DFT results

At the PBEsol level, orthorhombic CoMnB (Fmmm) shows a unit cell volume (Z = 8) of 204.9 Å³.
At the r2SCAN level, Yb5Pb3 (P63/mcm) shows a unit cell volume of 499.2 Å³ and a number of atoms in the cell of 16.
According to r2SCAN, hexagonal Zr$_3$Si$_5$ (P$\bar{6}$2m) has a unit cell volume of 133.6 Å³, a number of atoms in the cell of 8 and a volume per atom of 16.70 Å³.
According to SevenNet-l3i5 (machine-learned potential), tetragonal Zn$_4$Cd$_2$SnO$_8$ (I4/mmm) has a unit cell volume of 372.5 Å³, a number of atoms in the cell of 30 and a volume per atom of 12.42 Å³.